DFT results

crystal  symmetry  case  expt.  method  remark  result
Li2UPu3S6  C2/m  -  -  r²SCAN  -  net moment 0.00 μB per atom
NiRh3Pt  C2/m  -  -  r²SCAN  -  site moments (Ni) 0.97 μB; site moments (Pt) 0.21 μB
CsNbS2  P-6m2  -  -  r²SCAN  -  bulk modulus 73 GPa
amorphous Zr0.3333O0.6667  -  N-on-O substitution (N_O), mean over sites  -  HSE06  this method missed its lab check; a learned potential made the glass  vertical level above valence band (charge 0 to +1) 0.24 eV; vertical level below conduction band (charge 0 to +1) 5.01 eV; vertical level above valence band (charge 0 to -1) 3.22 eV; vertical level below conduction band (charge 0 to -1) 1.99 eV; vertical level above valence band (charge -1 to 0) 0.81 eV; vertical level below conduction band (charge -1 to 0) 4.40 eV
ScNiZn5  P4/mmm  -  -  r²SCAN  -  electrons per atom (filled shells, Sc 3d) 2.4; band centre from the Fermi level (filled shells, Sc 3d) -1.68 eV; electrons per atom (filled shells, Ni 3d) 9.1; band centre from the Fermi level (filled shells, Ni 3d) -1.78 eV; electrons per atom (filled shells, Zn 3d) 10; band centre from the Fermi level (filled shells, Zn 3d) -7.22 eV
Immm RbO(011) on P63/mmc BN(0001)  -  -  -  r2SCAN+rVV10 with HSE06 band edges  -  valence offset (film less substrate) 3.83 eV; conduction offset (film less substrate) 1.82 eV
Pt2PdSb  P4/mmm  -  -  r²SCAN  -  quadrupole coupling size (Sb) 19.8 MHz; highest NQR line (Sb) 5.93 MHz
AgAl5Se8  P-42m  at 300 K  -  r2SCAN+rVV10  -  lattice thermal conductivity (a) 3.6 W/(m K); lattice thermal conductivity (b) 3.6 W/(m K); lattice thermal conductivity (c) 0.77 W/(m K)
Zn2In2S5  R3m  -2.25% biaxial strain in the (11-20) plane  unstrained Zn2In2S5 (IIIa, R3m): band gap = 2.5 eV (300 K, direct, E perpendicular to c, reflection)  r2SCAN-L  -  calculated smallest direct gap 0.424 eV
Co2CrS4  P-42m  -  -  r2SCAN+rVV10  doubtful  lowest optical phonon at the zone centre (negative if imaginary) -372.4 cm⁻¹
zinc pyrovanadate  P-1  -  -  HSE06  -  calculated band gap 3.67 eV
Pr4GaSe3  R-3m  spin-orbit: if heavy  -  r2SCAN with the coupling to phonons  -  Sommerfeld coefficient γ in r2SCAN, with any correction for spin-orbit coupling 13.42 mJ/(mol K²)